First-principles data

r²SCAN+rVV10 predicts that B₃C₁₆N₁₆NiZn₂ [P3m1, #156] has a volume of the unit cell (Z = 1) of 596.6 Å³.
r²SCAN+U+rVV10 gives Fe2PtCl8 [C2/m] a unit cell volume (22 atoms) of 578.6 Å³.
HSE06 hybrid DFT predicts that Al₄AsInN₄ [R3m, #160] has a unit-cell volume (hexagonal axes, 30 atoms) of 401.1 Å³.
PET-MAD-S 1.6 (machine-learned potential) predicts that YNbO4 [P-4m2] has a unit-cell volume (Z = 1) of 68.39 Å³.
r2SCAN meta-GGA predicts that double perovskite Ba₂O₆OsY has a unit-cell volume of 586.8 Å³ and a number of atoms in the cell of 40.
DFT (PBE) predicts that Cu [Fm-3m] has a cell volume (4 atoms) of 47.94 Å³ and a volume per atom of 11.98 Å³.
DFT-LDA predicts that CoCrFePb [F4̄3m, #216] has a cell volume V (Z = 4) of 207.7 Å³ and a volume per atom of 12.98 Å³.
DFT (PBE) gives NaS₃Ta [Pm3̄m, #221] a unit cell volume of 112.3 Å³ and a number of atoms in the cell of 5.
HSE06 hybrid DFT predicts that Bi₂O₄SZr [P4/mmm, #123] has a unit cell volume of 118.3 Å³ and a number of atoms in the cell of 8.
r2SCAN meta-GGA gives CuLi₅Se₃ [C2/c, #15] a cell volume of 622.8 Å³ and a number of atoms in the cell of 36.
r²SCAN+rVV10 gives Tl5SrTiVS8 [P21] a cell volume V of 858.9 Å³ and a number of atoms in the cell of 32.
PET-MAD-S 1.6 (machine-learned potential) gives AgK₃Se₄Zn₂ [Cm, #8] a unit cell volume (20 atoms) of 549.0 Å³.
rev-vdW-DF2 predicts that AgAlO₅Sc₂ [P3m1, #156] has a volume of the conventional unit cell (Z = 1) of 109.1 Å³ and a volume per atom of 12.12 Å³.
DFT-LDA gives AlAsIn₂Sb₂ [P3m1, #156] a volume of the unit cell of 179.2 Å³ and a number of formula units Z of 1.
r²SCAN+rVV10 gives B₄Bi₃Hf₃ [P3̄m1, #164] a unit-cell volume of 176.0 Å³, a number of atoms in the cell of 10 and a volume per atom of 17.60 Å³.
SevenNet-l3i5 (machine-learned potential) gives ordered CaSe₀.₂₅Te₀.₇₅ [Cmmm, #65] a unit cell volume of 498.1 Å³ and a number of atoms in the cell of 16.